First-principles data

PBEsol gives α-LiFeO2-type lithium indium oxide a cell volume V (16 atoms) of 174.5 Å³. r2SCAN predicts that ErCuSi (space group P63/mmc) has a unit cell volume (6 atoms) of 107.6 Å³. r²SCAN+rVV10 gives Ni3Si4 (space group C2/m) a conventional cell volume (Z = 2) of 173.8 Å³. PET-OMat-S+D3(BJ) (machine-learned potential) predicts that Hg3AsSe3SI (space group P6_3mc) has a unit cell volume (Z = 2) of 498.1 Å³. r2SCAN predicts that Mg2Pt9Au (space group P4/mmm) has a unit cell volume (12 atoms) of 184.4 Å³ and a volume per atom of 15.37 Å³. MACE-MPA-0 (machine-learned potential) predicts that ordered Mg0.5Hg0.5SnAsP (space group C2) has a unit cell volume of 433.2 Å³ and a number of atoms in the cell of 16. PET-OMAD-S (machine-learned potential) predicts that Hf3Ga3Al2 (space group Pmmm) has a unit-cell volume of 139.2 Å³ and a number of formula units Z of 1. PBE0 gives GaAlO3 (space group P2/c) a unit-cell volume (Z = 4) of 180.8 Å³. BEEF-vdW predicts that HfTaAl (space group P6_3/mmc) has a unit-cell volume (6 atoms) of 110.6 Å³ and a volume per atom of 18.44 Å³. r²SCAN+rVV10 predicts that tungsten diselenide (space group C2/m) has a conventional cell volume of 256.1 Å³, a number of atoms in the cell of 12 and a volume per atom of 21.34 Å³. optB88-vdW predicts that PdGa (space group Pm-3m) has a cell volume V of 30.71 Å³ and a number of formula units Z of 1. r²SCAN+rVV10 predicts that LiCa3 (space group R-3m) has a volume of the unit cell (hexagonal axes, 24 atoms) of 906.0 Å³. PBEsol gives zinc sulphide (space group P3m1) a conventional cell volume of 845.4 Å³ and a number of formula units Z of 22. rev-vdW-DF2 gives LaAlCl6 (space group C2) a volume of the unit cell of 440.1 Å³, a number of atoms in the cell of 16 and a volume per atom of 27.50 Å³. LDA predicts that Co6NiPdSi8 (space group R3) has a volume of the conventional unit cell (hexagonal axes, Z = 3) of 518.2 Å³. PET-OMat-S (machine-learned potential) gives Ga5Sb3Bi2 (space group R3m) a unit cell volume (hexagonal axes, 30 atoms) of 945.5 Å³ and a volume per atom of 31.52 Å³. PBEsol gives VNbCN (space group P4/mmm) a conventional cell volume (Z = 1) of 39.07 Å³. rSCAN predicts that Sr2AlNbO6 (space group P4/mmm) has a volume of the conventional unit cell (Z = 1) of 121.7 Å³ and a volume per atom of 12.17 Å³. PBEsol gives InB3N2P2 (space group Amm2) a unit cell volume (Z = 2) of 192.2 Å³. LDA predicts that PtNiTe2 (space group R3m) has a unit cell volume (hexagonal axes, Z = 3) of 247.5 Å³. r2SCAN predicts that HfTi4N (space group C2/c) has a unit cell volume of 380.2 Å³ and a number of atoms in the cell of 24. PBE gives BaCdPF (space group P4/nmm) a unit-cell volume (8 atoms) of 184.1 Å³. HSE06 gives SrCuBi (space group P63/mmc) a cell volume (6 atoms) of 166.9 Å³ and a volume per atom of 27.82 Å³. PET-OMat-S (machine-learned potential) gives Sc2InAl3Mg3O12 (space group Cm) a volume of the conventional unit cell of 471.7 Å³ and a number of formula units Z of 2. SevenNet-0 (machine-learned potential) gives MnCo2Pd (space group P4mm) (remark: doubtful: it relaxed to a cell whose proportions differ from the given one's by over 8%) a unit cell volume (4 atoms) of 47.82 Å³. HSE06+D3 gives LiSnN (space group P6_3mc) a unit-cell volume (Z = 2) of 84.18 Å³. r2SCAN predicts that PbSn3SeS3 (space group Amm2) has a volume of the unit cell of 419.1 Å³ and a number of formula units Z of 2. PBEsol predicts that Al2Se2S (space group P1) (remark: doubtful: it relaxed to a cell whose proportions differ from the given one's by over 8%) has a unit cell volume (Z = 2) of 235.1 Å³ and a volume per atom of 23.51 Å³. MACE-MPA-0 (machine-learned potential) gives ordered PdPtGe0.5Si0.5 (space group P-6m2) a volume of the unit cell (6 atoms) of 89.24 Å³. r2SCAN gives La7Gd9Si8O40 (space group P1) a unit cell volume (64 atoms) of 874.9 Å³ and a volume per atom of 13.67 Å³. r²SCAN+SOC predicts that LaIn2BiS4 (space group P2/m) has a unit cell volume (8 atoms) of 221.6 Å³. optPBE-vdW gives Na2LiFe3O6 (space group C2/m) a unit cell volume of 250.5 Å³ and a number of atoms in the cell of 24.